DFT-r2SCAN run on YZnAsS (R-3m) finished: energy of formation = -1.3 eV per atom
DFT-r2SCAN run on intermetallic CaLa8Ir4 (C2/m) finished: energy of formation = -0.6 eV per atom
r2SCAN+U run on LiTl2Pu3O12 (C2/m) finished: energy of formation = -2.0 eV per atom
DFT-HSE06 run on silver lead tin chloride Ag2PbSnCl6 (R3) finished: energy of formation = -0.9 eV per atom
DFT-r2SCAN run on HfVSn (P4/nmm) finished: energy of formation = -0.3 eV per atom
optB88-vdW run on ordered NiZr0.5Ti0.5O3 (R3) (remark: doubtful: it includes the strain energy of another functional's geometry) finished: energy of formation = -2.4 eV per atom
DFT-r2SCAN run on intermetallic Li2Pt2Ga (Immm) finished: energy of formation = -0.7 eV per atom
r2SCAN+rVV10 run on C13H11N3O2Os (P-1) finished: energy of formation = -0.1 eV per atom
DFT-HSE06 run on LiFeBr2I2 (C2) finished: energy of formation = -1.0 eV per atom
DFT-r2SCAN run on intermetallic V3Ru (Cmcm) finished: energy of formation = -0.3 eV per atom
DFT-r2SCAN run on Y9Sb7O24 (Cmm2) finished: energy of formation = -2.8 eV per atom
DFT (LDA) run on intermetallic BaIn6Sn2 (P4/mmm) finished: energy of formation = -0.2 eV per atom